First-principles data

CuInSe2 [P-4m2] was studied in r2SCAN+rVV10, where its band centre from the Fermi level (filled shells, Se 4p) equals -3.75 eV.

La2MoC2 [#136] was studied in r²SCAN, where its band centre from the Fermi level (filled shells, C 2p) equals -3.09 eV.

ordered Y3GeTe0.5Se1.5 [#12] was studied in r2SCAN+rVV10, where its band centre from the Fermi level (filled shells, Te 5s) equals -12.73 eV, its electrons per atom (filled shells, Te 5p) equals 4.5, its band centre from the Fermi level (filled shells, Te 5p) equals -4.33 eV, its electrons per atom (filled shells, Se 4p) equals 4.7 and its band centre from the Fermi level (filled shells, Se 4p) equals -4.71 eV.

Within r2SCAN+rVV10, La3Mg2Bi6 [#12] is found to have a band centre from the Fermi level (filled shells, Bi 6p) of -2.45 eV.

Ni4InSe8 [F-43m] was studied in r²SCAN, where its band centre from the Fermi level (filled shells, Se 4p) equals -3.55 eV.

Within r²SCAN, Y4GaAsS2 [#10] is found to have a band centre from the Fermi level (filled shells, As 4s) of -11.01 eV, an electrons per atom (filled shells, As 4p) of 3.9, a band centre from the Fermi level (filled shells, As 4p) of -2.89 eV, an electrons per atom (filled shells, S 3p) of 4.7 and a band centre from the Fermi level (filled shells, S 3p) of -4.81 eV.

CaSnAs [#129] was studied in r2SCAN+rVV10, where its band centre from the Fermi level (filled shells, As 4p) equals -2.13 eV.